When BiSr2 (I4/mmm, No. 139) is calculated with r²SCAN+rVV10, the Vzz at the Bi nucleus is -8.40 ×10²¹ V/m², the electric field gradient asymmetry η at the bismuth nucleus is 0.00, the Bi quadrupolar coupling constant CQ (absolute value) is 85.7 MHz and the Bi NQR frequency ν_NQR (highest line) is 14.3 MHz.
When Cu3MnNi12 (P4/mmm, No. 123) is calculated with r²SCAN, the Vzz at the Mn nucleus is -0.38 ×10²¹ V/m², the electric field gradient asymmetry η at the manganese nucleus is 0.00, the Mn quadrupolar coupling constant CQ (absolute value) is 3.01 MHz and the Mn NQR frequency ν_NQR (highest line) is 0.904 MHz.
When BPt3Zn (R-3m, No. 166) is calculated with r²SCAN, the Vzz at the Zn nucleus is 4.77 ×10²¹ V/m², the electric field gradient asymmetry η at the zinc nucleus is 0.00, the Zn quadrupolar coupling constant CQ (absolute value) is 14.1 MHz, the Zn NQR frequency ν_NQR (highest line) is 4.22 MHz and the electric field gradient asymmetry η at the boron nucleus is 0.00.
We ran r²SCAN on InIr4Sn6 (I-42m, No. 121) and found that its Vzz at the In nucleus is 9.24 ×10²¹ V/m², its electric field gradient asymmetry η at the indium nucleus is 0.00, its In quadrupolar coupling constant CQ (absolute value) is 173 MHz and its In NQR frequency ν_NQR (highest line) is 28.8 MHz.
We ran r²SCAN on NiPd3Al4 (P4/mmm) and found that its Vzz at the Ni nucleus is -0.33 ×10²¹ V/m², its electric field gradient asymmetry η at the nickel nucleus is 0.00, its Ni quadrupolar coupling constant CQ (absolute value) is 1.31 MHz and its Ni NQR frequency ν_NQR (highest line) is 0.655 MHz.
When La3Ni2PtRh6 (R-3m, No. 166) is calculated with r²SCAN, the Vzz at the Ni nucleus is 2.19 ×10²¹ V/m², the electric field gradient asymmetry η at the nickel nucleus is 0.00, the Ni quadrupolar coupling constant CQ (absolute value) is 8.59 MHz, the Ni NQR frequency ν_NQR (highest line) is 4.30 MHz, the Vzz at the Rh nucleus is -7.79 ×10²¹ V/m² and the electric field gradient asymmetry η at the rhodium nucleus is 0.38.
When K2SnBr6 (P4/mnc) is calculated with r²SCAN+rVV10, the Vzz at the K nucleus is 1.13 ×10²¹ V/m², the electric field gradient asymmetry η at the potassium nucleus is 0.36, the K quadrupolar coupling constant CQ (absolute value) is 1.65 MHz, the K NQR frequency ν_NQR (highest line) is 0.840 MHz, the Vzz at the Sn nucleus is 1.98 ×10²¹ V/m² and the electric field gradient asymmetry η at the tin nucleus is 0.00.
When AuBa2In4Pt3 (P-4m2, No. 115) is calculated with r²SCAN, the Vzz at the Ba nucleus is 1.03 ×10²¹ V/m², the Ba quadrupolar coupling constant CQ (absolute value) is 5.89 MHz and the Ba NQR frequency ν_NQR (highest line) is 2.96 MHz.
We ran r²SCAN+rVV10 on C10H12Cl2N2 (P2_1/c, No. 14) and found that its Vzz at the N nucleus is 2.78 ×10²¹ V/m², its electric field gradient asymmetry η at the nitrogen nucleus is 0.12, its N quadrupolar coupling constant CQ (absolute value) is 1.38 MHz, its N NQR frequency ν_NQR (highest line) is 1.07 MHz, its Vzz at the Cl nucleus is -2.36 ×10²¹ V/m² and its electric field gradient asymmetry η at the chlorine nucleus is 0.20.
When VRh8Pt2 (P-1) is calculated with r²SCAN, the Vzz at the V nucleus is -0.41 ×10²¹ V/m², the electric field gradient asymmetry η at the vanadium nucleus is 0.66, the V quadrupolar coupling constant CQ (absolute value) is 0.522 MHz and the V NQR frequency ν_NQR (highest line) is 0.107 MHz.
We ran r²SCAN on Bi2CaPd4 (P4_2/mnm, No. 136) and found that its Vzz at the Ca nucleus is 0.68 ×10²¹ V/m², its electric field gradient asymmetry η at the calcium nucleus is 0.09, its Ca quadrupolar coupling constant CQ (absolute value) is 0.670 MHz, its Ca NQR frequency ν_NQR (highest line) is 0.144 MHz, its Vzz at the Pd nucleus is -2.59 ×10²¹ V/m² and its electric field gradient asymmetry η at the palladium nucleus is 0.00.
When F9HgNa2Rb3 (P-3m1, No. 164) is calculated with r²SCAN, the Vzz at the Na nucleus is 0.20 ×10²¹ V/m², the electric field gradient asymmetry η at the sodium nucleus is 0.00, the Na quadrupolar coupling constant CQ (absolute value) is 0.495 MHz and the Na NQR frequency ν_NQR (highest line) is 0.247 MHz.
When AlPt2Rh (Cmmm, No. 65) is calculated with r²SCAN, the Vzz at the Rh nucleus is 5.06 ×10²¹ V/m², the electric field gradient asymmetry η at the rhodium nucleus is 0.68, the Vzz at the Al nucleus is 0.86 ×10²¹ V/m², the electric field gradient asymmetry η at the aluminum nucleus is 0.06, the Al quadrupolar coupling constant CQ (absolute value) is 3.04 MHz and the Al NQR frequency ν_NQR (highest line) is 0.912 MHz.
We ran r²SCAN+rVV10 on HgNa2Te2 (Ibam, No. 72) and found that its Vzz at the Na nucleus is -0.66 ×10²¹ V/m², its electric field gradient asymmetry η at the sodium nucleus is 0.59, its Na quadrupolar coupling constant CQ (absolute value) is 1.66 MHz, its Na NQR frequency ν_NQR (highest line) is 0.879 MHz, its Vzz at the Te nucleus is -33.1 ×10²¹ V/m² and its electric field gradient asymmetry η at the tellurium nucleus is 0.44.
We ran r²SCAN on AlAs3Pt7Sr2 (I-4m2, No. 119) and found that its Vzz at the Sr nucleus is -2.13 ×10²¹ V/m², its electric field gradient asymmetry η at the strontium nucleus is 0.17, its Sr quadrupolar coupling constant CQ (absolute value) is 15.7 MHz, its Sr NQR frequency ν_NQR (highest line) is 2.61 MHz, its Vzz at the Al nucleus is -0.47 ×10²¹ V/m² and its electric field gradient asymmetry η at the aluminum nucleus is 0.00.
When MgPdSi2Sr (I-4m2, No. 119) is calculated with r²SCAN, the Vzz at the Sr nucleus is 2.03 ×10²¹ V/m², the electric field gradient asymmetry η at the strontium nucleus is 0.00, the Sr quadrupolar coupling constant CQ (absolute value) is 14.9 MHz, the Sr NQR frequency ν_NQR (highest line) is 2.49 MHz, the Vzz at the Mg nucleus is -0.34 ×10²¹ V/m² and the electric field gradient asymmetry η at the magnesium nucleus is 0.00.
We ran r²SCAN on Au5Cu5Pd2 (C2/m, No. 12) and found that its Vzz at the Pd nucleus is 1.04 ×10²¹ V/m², its Pd quadrupolar coupling constant CQ (absolute value) is 16.7 MHz and its Pd NQR frequency ν_NQR (highest line) is 4.92 MHz.
When Sc2SeSn (Pmmn, No. 59) is calculated with r²SCAN, the Vzz at the Sn nucleus is 10.8 ×10²¹ V/m², the electric field gradient asymmetry η at the tin nucleus is 0.59, the Vzz at the Se nucleus is 2.45 ×10²¹ V/m² and the electric field gradient asymmetry η at the selenium nucleus is 0.31.
When Ga3NiZr4 (Pmm2, No. 25) is calculated with r²SCAN, the Vzz at the Ni nucleus is -1.66 ×10²¹ V/m², the electric field gradient asymmetry η at the nickel nucleus is 0.49, the Ni quadrupolar coupling constant CQ (absolute value) is 6.51 MHz and the Ni NQR frequency ν_NQR (highest line) is 3.38 MHz.
When Br2CuGaI2 (C2, No. 5) is calculated with r²SCAN+rVV10, the Vzz at the Br nucleus is 34.4 ×10²¹ V/m², the electric field gradient asymmetry η at the bromine nucleus is 0.60, the Br quadrupolar coupling constant CQ (absolute value) is 257 MHz and the Br NQR frequency ν_NQR (highest line) is 136 MHz.
We ran r²SCAN on Na2Hg3S4 (Pbca) and found that its Vzz at the Na nucleus is 0.67 ×10²¹ V/m², its electric field gradient asymmetry η at the sodium nucleus is 0.13, its Na quadrupolar coupling constant CQ (absolute value) is 1.67 MHz and its Na NQR frequency ν_NQR (highest line) is 0.839 MHz.
When YMgAg4 (C2/m) is calculated with r²SCAN, the Vzz at the Y nucleus is 2.90 ×10²¹ V/m², the electric field gradient asymmetry η at the yttrium nucleus is 0.51, the Vzz at the Mg nucleus is -0.56 ×10²¹ V/m², the electric field gradient asymmetry η at the magnesium nucleus is 0.04, the Mg quadrupolar coupling constant CQ (absolute value) is 2.69 MHz and the Mg NQR frequency ν_NQR (highest line) is 0.805 MHz.
We ran r²SCAN on Ni2SY8 (C2/m, No. 12) and found that its Vzz at the Ni nucleus is 6.73 ×10²¹ V/m², its electric field gradient asymmetry η at the nickel nucleus is 0.64, its Ni quadrupolar coupling constant CQ (absolute value) is 26.3 MHz, its Ni NQR frequency ν_NQR (highest line) is 14.1 MHz, its Vzz at the S nucleus is 1.50 ×10²¹ V/m² and its electric field gradient asymmetry η at the sulfur nucleus is 0.50.
We ran r²SCAN on C4F2LiN4P (Pbcm, No. 57) and found that its Vzz at the F nucleus is 17.8 ×10²¹ V/m² and its electric field gradient asymmetry η at the fluorine nucleus is 0.12.